DFT results

crystal, symmetry, system, theory, remark, result
AuTl₂Sn₃, Cm, -, G₀W₀@r2SCAN, -, inelastic lifetime τ of 2 eV electrons in the G0W0 approximation 9.9 fs; single-shot GW inelastic MFP of excited electrons at 2 eV 7.9 nm; single-shot GW inelastic MFP of excited electrons at 5 eV 1.5 nm; τ_h at 2 eV (G₀W₀) 7.2 fs; hole IMFP at 2 eV (G0W0) 4.2 nm
C₉H₅FN₂O₃, P2₁/c, -, r2SCAN+rVV10, -, E_above_hull 523 meV/atom; atomisation energy per atom 5.12 eV atom⁻¹; crystal density 1.71 g/cm^3
RaThAs₂, R3̄m, -, r2SCAN+rVV10, -, splitting of the top two valence bands 0.00 eV
Y₃Zr₂TaN₆, C2/m, -, DFT (r2SCAN), -, reflectance (λ = 450 nm) 8 %; reflectance (λ = 550 nm) 72 %; reflectance (λ = 633 nm) 83 %; reflectance (λ = 650 nm) 84 %
ScNbFe2, P4/mmm, -, DFT (r2SCAN), -, n(Sc 3d) per atom summed over filled states 1.9; occupied Sc 3d band center relative to the Fermi level -1.73 eV; n(Nb 4d) per atom summed over filled states 4.4; occupied Nb 4d band center relative to the Fermi level -2.64 eV; n(Fe 3d) per atom summed over filled states 6.9; occupied Fe 3d band center relative to the Fermi level -1.65 eV
HgFeNpO6, P42nm, -, hybrid DFT (HSE06), -, maximum absolute local magnetic moment on Fe (atomic-sphere integration) 3.98 Bohr magnetons; maximum absolute local magnetic moment on O (atomic-sphere integration) 0.11 Bohr magnetons
Hf6NiSi2, P-62m, -, DFT (r2SCAN), -, DOS at the Fermi level (SOC included) 0.72 per eV per atom; atomisation energy per atom including spin-orbit effects 6.13 eV atom⁻¹
BaCa₂V₂O₈ (0001), R3̄, "top layer Ca, then 3 O", DFT (r2SCAN), -, scalar surface stress ½ Tr f (positive if tensile) -0.9 N/m
calcium hexafluorophosphate, P4̄m2, -, DFT (r2SCAN), signs depend on the cell's orientation, second-order nonlinear coefficient d31 -0.32 pm/V
Sc8AuGa2, C2/m, -, DFT (r2SCAN), -, n(Sc 3d) per atom summed over filled states 1.8; occupied Sc 3d band center relative to the Fermi level -1.21 eV; n(Au 5d) per atom summed over filled states 9.5; occupied Au 5d band center relative to the Fermi level -5.46 eV; n(Ga 4s) per atom summed over filled states 1.3; occupied Ga 4s band center relative to the Fermi level -6.61 eV
trinickel boride, Pnma, at 300 K, DFT (r2SCAN), -, phonon frequency at which cumulative κ_lat reaches 50% of the total 81 cm⁻¹; phonon frequency at which cumulative κ_lat reaches 90% of the total 205 cm⁻¹
CdBiAsO₅, P1̄, "+3% biaxial strain in the (001) plane, other dimensions held", DFT (PBEsol), -, average electron effective mass 1.22 mₑ